First-principles data

Q: What does r²SCAN+rVV10 and r²SCAN give for WMo3Te2Se6 [P3m1, no. 156]?
A: The strongest infrared line wavenumber is 242 cm⁻¹, the intensity of the strongest IR band is 283 km/mol, the combined IR intensity of all vibrational modes is 521 km/mol and the highest polar LO phonon frequency is 350 cm⁻¹.

Task: estimate the r2SCAN meta-GGA result for defect chalcopyrite ZnGa2Se4 [I-4, no. 82].
Answer: strongest infrared line wavenumber 234 cm⁻¹, intensity of the strongest IR band 430 km/mol, combined IR intensity of all vibrational modes 1348 km/mol and highest polar LO phonon frequency 273 cm⁻¹

Q: What does r2SCAN meta-GGA give for BaSF6 [C2, no. 5]?
A: The strongest infrared line wavenumber is 514 cm⁻¹, the intensity of the strongest IR band is 620 km/mol, the combined IR intensity of all vibrational modes is 3262 km/mol and the highest polar LO phonon frequency is 804 cm⁻¹.

Task: estimate the r²SCAN+U and HSE06 result for Ag2NiFeF7 [Imma, no. 74].
Answer: strongest infrared line wavenumber 501 cm⁻¹, intensity of the strongest IR band 589 km/mol, combined IR intensity of all vibrational modes 2924 km/mol and highest polar LO phonon frequency 585 cm⁻¹

Task: estimate the r2SCAN meta-GGA result for Ca2YBiO6 [R3, no. 146].
Answer: strongest infrared line wavenumber 337 cm⁻¹, intensity of the strongest IR band 2483 km/mol, combined IR intensity of all vibrational modes 7868 km/mol and highest polar LO phonon frequency 649 cm⁻¹

Q: What does r2SCAN meta-GGA give for Li8TaNb7O24 [R3, no. 146]?
A: The strongest infrared line wavenumber is 580 cm⁻¹, the intensity of the strongest IR band is 16009 km/mol, the combined IR intensity of all vibrational modes is 61255 km/mol and the highest polar LO phonon frequency is 893 cm⁻¹.

Q: What does r²SCAN+rVV10 and r²SCAN give for La2S3 [Pnma]?
A: The strongest infrared line wavenumber is 203 cm⁻¹, the intensity of the strongest IR band is 580 km/mol, the combined IR intensity of all vibrational modes is 2846 km/mol and the highest polar LO phonon frequency is 318 cm⁻¹.

Q: What does r2SCAN meta-GGA give for LaBiO2S [P21/m, no. 11]?
A: The strongest infrared line wavenumber is 249 cm⁻¹, the intensity of the strongest IR band is 1285 km/mol, the combined IR intensity of all vibrational modes is 4933 km/mol and the highest polar LO phonon frequency is 540 cm⁻¹.

Q: What does PBEsol+U give for CoSnF6 [R-3, no. 148]?
A: The strongest infrared line wavenumber is 537 cm⁻¹, the intensity of the strongest IR band is 754 km/mol, the combined IR intensity of all vibrational modes is 1898 km/mol and the highest polar LO phonon frequency is 612 cm⁻¹.

Q: What does r²SCAN+rVV10 and r²SCAN give for Bi3AsSe3 [P21/m, no. 11]?
A: The strongest infrared line wavenumber is 7 cm⁻¹, the intensity of the strongest IR band is 2470 km/mol, the combined IR intensity of all vibrational modes is 7275 km/mol and the highest polar LO phonon frequency is 181 cm⁻¹.

Task: estimate the r2SCAN meta-GGA result for SrTiTeO6 [P-31c, no. 163].
Answer: strongest infrared line wavenumber 431 cm⁻¹, intensity of the strongest IR band 2049 km/mol, combined IR intensity of all vibrational modes 7792 km/mol and highest polar LO phonon frequency 736 cm⁻¹

Q: What does r2SCAN meta-GGA give for SrCa3Si2 [Pmc21, no. 26]?
A: The strongest infrared line wavenumber is 194 cm⁻¹, the intensity of the strongest IR band is 929 km/mol, the combined IR intensity of all vibrational modes is 4172 km/mol and the highest polar LO phonon frequency is 294 cm⁻¹.

Task: estimate the r2SCAN meta-GGA result for 2-MnP4.
Answer: strongest infrared line wavenumber 345 cm⁻¹, intensity of the strongest IR band 910 km/mol, combined IR intensity of all vibrational modes 2747 km/mol and highest polar LO phonon frequency 534 cm⁻¹

Q: What does r2SCAN meta-GGA give for Na3Sr(CO3)(PO4) [P21, no. 4]?
A: The strongest infrared line wavenumber is 1479 cm⁻¹, the intensity of the strongest IR band is 1235 km/mol, the combined IR intensity of all vibrational modes is 6211 km/mol and the highest polar LO phonon frequency is 1536 cm⁻¹.

Q: What does r²SCAN and HSE06 give for Sr3EuRhO6 [R-3c, no. 167]?
A: The strongest infrared line wavenumber is 461 cm⁻¹, the intensity of the strongest IR band is 1441 km/mol, the combined IR intensity of all vibrational modes is 6442 km/mol and the highest polar LO phonon frequency is 593 cm⁻¹.

Task: estimate the r2SCAN meta-GGA result for SrInTaO5 [C2/c, no. 15].
Answer: strongest infrared line wavenumber 505 cm⁻¹, intensity of the strongest IR band 1647 km/mol, combined IR intensity of all vibrational modes 9038 km/mol and highest polar LO phonon frequency 774 cm⁻¹